DFT results

Q: What does r²SCAN+rVV10 give for Li2In2Te3Se [C2]?
A: The atomic volume is 30.8 Å³ per atom.